DFT results

Compound	Space group	Functional	Electron effective mass [m0]
C14H10N4O6Zn	#2	r²SCAN+rVV10	2.00
scheelite O4SrW	#88	DFT-r2SCAN	3.40
CdGe2O5	P-1	AK13	0.32
C15H18N4	P-1	r²SCAN+rVV10	5.10
BiBr6NiRb	#149	r²SCAN+U+rVV10	12.00
GeIn2MgN4	#121	DFT-r2SCAN	0.15
Sn2TiO4	P42/mbc	DFT-PBEsol	1.22
Al2B2CaO7	#155	DFT (LDA)	0.55
BaFSe2Y	#123	DFT-HSE06	0.34
Cu2HgS3SnTe	#8	HSE06 + SOC	0.11
Ba2S4Te	#11	r²SCAN+rVV10	0.69
Br6KLiTc	#163	r²SCAN+rVV10	9.90
PrRbSe4	#125	r²SCAN+rVV10	0.50
BaO8S2Zn	#147	DFT-HSE06	0.51
C6H2Br2N2O	P212121	HSE12s	3.44
C18H14O2S2	#2	DFT (LDA)	1.18